Calculated properties

Ag₂TeSeS₂ (space group Cc, monoclinic) by r²SCAN+rVV10 shifted to the HSE06 gap -> calculated onset–gap separation (E_onset − E_gap) 0.16 eV, photon energy at which the direct absorption coefficient reaches 10 μm⁻¹ 2.28 eV, direct absorption coefficient at 589 nm 2.7 per μm, ideal solar conversion efficiency of a 0.5 micron thick PV cell without phonon-assisted absorption 20.6 %
Fe₁₀O₁₁ (space group P1̄, triclinic) by r²SCAN+U shifted to the HSE06 gap -> calculated onset–gap separation (E_onset − E_gap) 0.02 eV, photon energy at which the direct absorption coefficient reaches 10 μm⁻¹ 1.63 eV, direct absorption coefficient at 589 nm 3.9 per μm, ideal solar conversion efficiency of a 0.5 micron thick PV cell without phonon-assisted absorption 28.2 %
K₂RuTe₃O₁₂ (space group R3̄m, rhombohedral) by r²SCAN shifted to the HSE06 gap -> calculated onset–gap separation (E_onset − E_gap) 0.06 eV, photon energy at which the direct absorption coefficient reaches 10 μm⁻¹ 3.01 eV, direct absorption coefficient at 589 nm 0.00 per μm, ideal solar conversion efficiency of a 0.5 micron thick PV cell without phonon-assisted absorption 9.4 %
PbCu(HF2)F4 (space group P-1) by r²SCAN shifted to the HSE06 gap -> calculated onset–gap separation (E_onset − E_gap) 0.00 eV, photon energy at which the direct absorption coefficient reaches 10 μm⁻¹ 2.47 eV, direct absorption coefficient at 589 nm 0.00 per μm, ideal solar conversion efficiency of a 0.5 micron thick PV cell without phonon-assisted absorption 14.6 %
RbCu2ZrCl8 (space group P-1) by r²SCAN+rVV10 shifted to the HSE06 gap -> calculated onset–gap separation (E_onset − E_gap) 0.01 eV, photon energy at which the direct absorption coefficient reaches 10 μm⁻¹ 1.08 eV, direct absorption coefficient at 589 nm 1.2 per μm, ideal solar conversion efficiency of a 0.5 micron thick PV cell without phonon-assisted absorption 22.2 %
Rb₃Pa₂UAs₆ (space group C2/m, monoclinic) by r²SCAN+rVV10 shifted to the HSE06 gap -> calculated onset–gap separation (E_onset − E_gap) 0.41 eV, direct absorption coefficient at 589 nm 38 per μm, ideal solar conversion efficiency of a 0.5 micron thick PV cell without phonon-assisted absorption 21.4 %
Fr₄TcO₅ (space group I4, tetragonal) by r²SCAN shifted to the HSE06 gap -> calculated onset–gap separation (E_onset − E_gap) 0.04 eV, photon energy at which the direct absorption coefficient reaches 10 μm⁻¹ 2.20 eV, direct absorption coefficient at 589 nm 2.0 per μm, ideal solar conversion efficiency of a 0.5 micron thick PV cell without phonon-assisted absorption 11.3 %
La₂ScCrS₆ (space group P2₁/c, monoclinic) by r²SCAN shifted to the HSE06 gap -> calculated onset–gap separation (E_onset − E_gap) 0.14 eV, photon energy at which the direct absorption coefficient reaches 10 μm⁻¹ 2.81 eV, direct absorption coefficient at 589 nm 0.25 per μm, ideal solar conversion efficiency of a 0.5 micron thick PV cell without phonon-assisted absorption 18.2 %
LiCrBr₄ (space group P2/m, monoclinic) by r²SCAN+U+rVV10 shifted to the HSE06 gap -> calculated onset–gap separation (E_onset − E_gap) 0.37 eV, photon energy at which the direct absorption coefficient reaches 10 μm⁻¹ 2.97 eV, direct absorption coefficient at 589 nm 0.00 per μm, ideal solar conversion efficiency of a 0.5 micron thick PV cell without phonon-assisted absorption 5.5 %
Cs₈O₃Br₂ (space group C2/m, monoclinic) by r²SCAN+rVV10 shifted to the HSE06 gap -> calculated onset–gap separation (E_onset − E_gap) 0.51 eV, photon energy at which the direct absorption coefficient reaches 10 μm⁻¹ 3.70 eV, direct absorption coefficient at 589 nm 0.00 per μm, ideal solar conversion efficiency of a 0.5 micron thick PV cell without phonon-assisted absorption 8.1 %
CaPuO₂(SeO₃)₂ (space group P1̄, triclinic) by r²SCAN shifted to the HSE06 gap -> calculated onset–gap separation (E_onset − E_gap) 0.09 eV, photon energy at which the direct absorption coefficient reaches 10 μm⁻¹ 3.79 eV, direct absorption coefficient at 589 nm 0.00 per μm, ideal solar conversion efficiency of a 0.5 micron thick PV cell without phonon-assisted absorption 9.8 %
Ca₂Fe₂N₃ (space group C2/m, monoclinic) by r²SCAN shifted to the HSE06 gap -> calculated onset–gap separation (E_onset − E_gap) 0.19 eV, photon energy at which the direct absorption coefficient reaches 10 μm⁻¹ 1.74 eV, direct absorption coefficient at 589 nm 25 per μm, ideal solar conversion efficiency of a 0.5 micron thick PV cell without phonon-assisted absorption 25.8 %
Ba₂CdP₂ (space group Cmc2₁, orthorhombic) by r²SCAN+rVV10 shifted to the HSE06 gap -> calculated onset–gap separation (E_onset − E_gap) 0.23 eV, photon energy at which the direct absorption coefficient reaches 10 μm⁻¹ 2.35 eV, direct absorption coefficient at 589 nm 5.8 per μm, ideal solar conversion efficiency of a 0.5 micron thick PV cell without phonon-assisted absorption 25.7 %
CdAmTiSbO7 (space group Imma) by r²SCAN shifted to the HSE06 gap -> calculated onset–gap separation (E_onset − E_gap) 0.19 eV, photon energy at which the direct absorption coefficient reaches 10 μm⁻¹ 2.78 eV, direct absorption coefficient at 589 nm 0.00 per μm, ideal solar conversion efficiency of a 0.5 micron thick PV cell without phonon-assisted absorption 5.9 %
Ca₂HfZrN₄ (space group P2/m, monoclinic) by r²SCAN shifted to the HSE06 gap -> calculated onset–gap separation (E_onset − E_gap) 0.71 eV, photon energy at which the direct absorption coefficient reaches 10 μm⁻¹ 2.28 eV, direct absorption coefficient at 589 nm 0.68 per μm, ideal solar conversion efficiency of a 0.5 micron thick PV cell without phonon-assisted absorption 12.6 %
RhTiF₆ (space group P1̄, triclinic) by r²SCAN+U shifted to the HSE06 gap -> calculated onset–gap separation (E_onset − E_gap) 0.25 eV, photon energy at which the direct absorption coefficient reaches 10 μm⁻¹ 3.35 eV, direct absorption coefficient at 589 nm 0.00 per μm, ideal solar conversion efficiency of a 0.5 micron thick PV cell without phonon-assisted absorption 6.6 %
C₂₄H₃₂N₂O₄ (space group P1̄, triclinic) by r²SCAN+rVV10 shifted to the HSE06 gap -> calculated onset–gap separation (E_onset − E_gap) 0.07 eV, photon energy at which the direct absorption coefficient reaches 10 μm⁻¹ 1.98 eV, ideal solar conversion efficiency of a 0.5 micron thick PV cell without phonon-assisted absorption 22.7 %
Sn₂TeAt₂ (space group R3̄m, rhombohedral) by r²SCAN+rVV10 shifted to the HSE06 gap -> calculated onset–gap separation (E_onset − E_gap) 0.44 eV, photon energy at which the direct absorption coefficient reaches 10 μm⁻¹ 1.75 eV, direct absorption coefficient at 589 nm 29 per μm, ideal solar conversion efficiency of a 0.5 micron thick PV cell without phonon-assisted absorption 21.2 %
RbGeP (space group Cm) by r²SCAN+rVV10 shifted to the HSE06 gap -> calculated onset–gap separation (E_onset − E_gap) 0.08 eV, photon energy at which the direct absorption coefficient reaches 10 μm⁻¹ 3.04 eV, direct absorption coefficient at 589 nm 0.00 per μm, ideal solar conversion efficiency of a 0.5 micron thick PV cell without phonon-assisted absorption 8.1 %
C₁₀H₁₂I₄N₂Pb (space group P2₁/c, monoclinic) by r²SCAN+rVV10 shifted to the HSE06 gap -> calculated onset–gap separation (E_onset − E_gap) 0.05 eV, photon energy at which the direct absorption coefficient reaches 10 μm⁻¹ 3.42 eV, direct absorption coefficient at 589 nm 0.00 per μm, ideal solar conversion efficiency of a 0.5 micron thick PV cell without phonon-assisted absorption 8.9 %
Sr₂CrHfO₆ (space group I4/m, tetragonal) by r²SCAN+U shifted to the HSE06 gap -> calculated onset–gap separation (E_onset − E_gap) 0.75 eV, photon energy at which the direct absorption coefficient reaches 10 μm⁻¹ 3.39 eV, direct absorption coefficient at 589 nm 0.011 per μm, ideal solar conversion efficiency of a 0.5 micron thick PV cell without phonon-assisted absorption 6.6 %
LaPaN₂Te (space group I4mm, tetragonal) by r²SCAN shifted to the HSE06 gap with spin–orbit coupling -> calculated onset–gap separation (E_onset − E_gap) 0.13 eV, photon energy at which the direct absorption coefficient reaches 10 μm⁻¹ 2.33 eV, direct absorption coefficient at 589 nm 6.9 per μm, ideal solar conversion efficiency of a 0.5 micron thick PV cell without phonon-assisted absorption 24.5 %
C₃₂H₂₆O₈ (space group P1̄, triclinic) by r²SCAN+rVV10 shifted to the HSE06 gap -> calculated onset–gap separation (E_onset − E_gap) 0.08 eV, photon energy at which the direct absorption coefficient reaches 10 μm⁻¹ 2.83 eV, direct absorption coefficient at 589 nm 0.00 per μm, ideal solar conversion efficiency of a 0.5 micron thick PV cell without phonon-assisted absorption 8.2 %
MgCo₄O₈ (space group C2, monoclinic) by r²SCAN+U shifted to the HSE06 gap -> calculated onset–gap separation (E_onset − E_gap) 0.13 eV, photon energy at which the direct absorption coefficient reaches 10 μm⁻¹ 2.87 eV, direct absorption coefficient at 589 nm 0.00 per μm, ideal solar conversion efficiency of a 0.5 micron thick PV cell without phonon-assisted absorption 8.0 %